First-principles data

Cs2CuVTe4 [No. 70], (012)-oriented surface
functional: r²SCAN+rVV10
remark: perhaps lowered by a distortion
specific surface energy: 0.22 J/m^2

anti-K2NiF4-type Ca4As2O, (101)-oriented surface, terminated by a half layer of CaO, with Ca beneath
functional: r²SCAN
specific surface energy: 0.82 J/m^2

La2Cu2Sn [No. 127], (110)-oriented surface
functional: r²SCAN
specific surface energy: 0.97 J/m^2

ScRu3Be2Al6 [No. 191], (10-10)-oriented surface
functional: PBEsol
specific surface energy: 2.07 J/m^2

Sc6GeTe5 [No. 12], (131)-oriented surface, Sc-terminated, with Sc4GeTe5 beneath
functional: r²SCAN
specific surface energy: 0.48 J/m^2

NaSr2AlP3 [No. 12], (20-1)-oriented surface
functional: r²SCAN+rVV10
specific surface energy: 0.83 J/m^2

Mn3Ru3ZnP4 [P-6m2], (11-20) surface, ending in P over Ru
functional: r²SCAN
specific surface energy: 1.65 J/m^2

GaTi4SbO12 [No. 18], (131)-oriented surface
functional: r²SCAN
specific surface energy: 1.21 J/m^2